Calculated properties

formula & symmetry & case & method & remark & result \\
\hline
orthorhombic BaCaMgP$_2$ & Cmc2$_1$ & - & r2SCAN + spin-orbit coupling & The undoped crystal's own electrons and holes change the coefficient by 10 μV/K or more up to 10¹⁸ per cm³ at 900 K, and the second set's often at heavier doping and lower temperature too. Those values hang on the gap, and on giving electrons and holes the same relaxation time. r2SCAN usually makes a gap too narrow. HSE06 gives these bands a gap of 1.38 eV & thermopower S (undoped, T = 600 K) -237 μV K⁻¹; thermopower S (undoped, T = 900 K) -194 μV K⁻¹ \\
monoclinic TaV$_5$C$_3$ & C2/m & - & r2SCAN & - & ΔH$_f$ -0.48 eV atom⁻¹ \\
Na3NpSb3Se8 & R-3m & - & r2SCAN+rVV10 & - & ΔH$_f$ -0.89 eV atom⁻¹ \\
triclinic NaP$_{15}$ & P$\bar{1}$ & selenium substituting for phosphorus, 2i site at (0.11, 0.91, 0.35), under the growth conditions most favorable for the defect & r2SCAN+rVV10 with HSE06 band edges & - & formation energy with the Fermi level at midgap 0.51 eV \\
Rb2CaCl3F & Immm & - & r2SCAN+rVV10 & - & rubidium 4p occupation number per atom 6.0; VBM-referenced center of mass of the occupied Rb 4p partial DOS -8.35 eV; chlorine 3p occupation number per atom 5.8; VBM-referenced center of mass of the occupied Cl 3p partial DOS -0.72 eV; fluorine 2p occupation number per atom 5.8; VBM-referenced center of mass of the occupied F 2p partial DOS -1.88 eV \\
cubic Pt$_6$Ga$_2$B & Fm$\bar{3}$m & - & r2SCAN & - & ε$_2$^inter(0.5 eV) 7.7; ε$_2$^inter(0.75 eV) 4.7; ε$_2$^inter(1 eV) 9.9; ε$_2$^inter(1.25 eV) 22; ε$_2$^inter(1.5 eV) 29; ε$_2$^inter(2 eV) 45 \\
K3ScSi2O7 & P63/mmc & - & r2SCAN & - & hole effective mass m$_h$* in the (001) plane 1.3 mₑ \\
tetragonal MnCo$_3$Fe$_2$Ni$_2$ & P$\bar{4}$m2 & - & LDA & not the ground state; doubtful & μ$_{orb}$ of the most magnetic element 0.054 μ_B; Poisson's ratio from the Hill-averaged bulk and shear moduli 0.262; isotropic aggregate V$_P$ 6.669 km s⁻¹; transverse elastic wave velocity in the polycrystal 3.786 km s⁻¹; θ$_D$ from the mean sound velocity 578.9 K \\
4H-carborundum & - & silicon on the carbon site paired with interstitial oxygen & r2SCAN & - & association energy (positive means attraction) for Si$_\text{C}^{•}$ + O$_\text{i}^{•}$ -> (Si$_\text{C}$–O$_\text{i}$)$^{••}$ 2.48 eV; association energy (positive means attraction) for Si$_\text{C}^{×}$ + O$_\text{i}^{×}$ -> (Si$_\text{C}$–O$_\text{i}$)$^{×}$ 0.71 eV; association energy (positive means attraction) for Si$_\text{C}^{×}$ + O$_\text{i}$′′ -> (Si$_\text{C}$–O$_\text{i}$)′′ 0.07 eV \\
monoclinic NaVMo$_2$O$_8$ & C2/m & - & r2SCAN+U & - & mean atomic volume 14.6 Å³/atom \\
PdPt2F9 & C2 & - & r2SCAN shifted to the HSE06 gap & - & computed absorption onset relative to the band gap 0.03 eV; lowest photon energy with direct absorption coefficient α$_{dir}$ ≥ 10 μm⁻¹ 1.16 eV; α$_{dir}$(589 nm) 26 per μm; ideal PCE at 0.5 μm absorber thickness (direct transitions only) 31.9 % \\
Ag2B2SeTe3 & C2 & - & MS2 & - & computed minimum direct band gap 1.257 eV \\
amorphous Te-Sb-Ge (14 at.% Sb and 13 at.% Ge, balance Te) & - & - & r2SCAN+rVV10 & a learned potential made the glass & constant-volume specific heat (harmonic approximation, 100 K) 0.174 kJ/(kg K); constant-volume specific heat (harmonic approximation, 150 K) 0.191 kJ/(kg K); constant-volume specific heat (harmonic approximation, 200 K) 0.198 kJ/(kg K); constant-volume specific heat (harmonic approximation, 250 K) 0.202 kJ/(kg K); constant-volume specific heat (harmonic approximation, 300 K) 0.204 kJ/(kg K); constant-volume specific heat (harmonic approximation, 400 K) 0.206 kJ/(kg K) \\
B2 MnPd & Pm-3m & - & PBEsol+DMFT & not the ground state & largest local d moment surviving at long times in the paramagnet 3.930 μ_B; highest instantaneous on-site magnetic moment of the d electrons 4.012 μ_B \\
hexagonal La$_4$FeOS$_6$ & P6$_3$mc & - & r2SCAN & - & minimum La–O interatomic distance 2.35 Å; minimum Fe–S interatomic distance 2.45 Å; minimum La–S interatomic distance 2.84 Å \\
orthorhombic KTl$_2$F$_7$ & Cmmm & - & r2SCAN & - & E above hull 26 meV/atom; cohesive energy 3.36 eV atom⁻¹; crystallographic density D$_x$ 5.85 g/cm3; E$_{form}$ (SOC) -2.214 eV atom⁻¹ \\
trigonal CsKCd$_2$Sb$_2$ & P$\bar{3}$m1 & - & r2SCAN+rVV10 & - & hole effective mass m$_h$* in the (001) plane 0.23 mₑ; m$_h$* along c 3.9 mₑ \\
orthorhombic K$_5$OI$_2$Br & Immm & - & r2SCAN+rVV10 & - & electron effective mass along [100] 0.37 mₑ; electron effective mass along the b axis 0.42 mₑ; electron effective mass along the c axis 0.42 mₑ \\
amorphous C84H16 at 2.665 g/cm³ & - & - & r2SCAN+rVV10 & a learned potential made the glass; the glass is under strong stress & pressure P 15.1 GPa \\
trigonal Ca$_3$Ga$_3$SbSi$_2$O$_{14}$ & P321 & holes & HSE06 + spin-orbit coupling & The holes are so heavy that they may hop rather than move in bands, which the calculation assumes & peak thermoelectric power factor per relaxation time at room temperature 11 ×10¹⁰ W/(m K² s); peak thermoelectric power factor per relaxation time at 600 K 13 ×10¹⁰ W/(m K² s); peak thermoelectric power factor per relaxation time at 900 K 13 ×10¹⁰ W/(m K² s) \\
tetragonal Y$_2$NbIr$_4$Ge$_3$ & P$\bar{4}$m2 & - & r2SCAN & - & ⟨ε$_2$^inter⟩ (800–2500 nm) 25 \\
tetragonal Y$_2$ZrPt$_2$ & P4/mbm & - & r2SCAN & - & mean atomic volume 22.7 Å³/atom \\
monoclinic Li$_3$Y$_2$ScS$_6$ & C2/m & - & r2SCAN shifted to the HSE06 gap & - & refractive index n (λ → ∞) 2.35; clamped-ion dielectric permittivity ε(∞) 5.52; refractive index at 589 nm 2.48; long-wavelength refractive-index anisotropy 0.102; birefringence value (Δn) at λ = 589 nm 0.129; ν$_d$ 14 \\
YMg2Pd2 & I4/mmm & - & r2SCAN & - & average QTAIM atomic volume of Y 17.0 Å^3; average QTAIM atomic volume of Mg 6.9 Å^3; average QTAIM atomic volume of Pd 34.9 Å^3 \\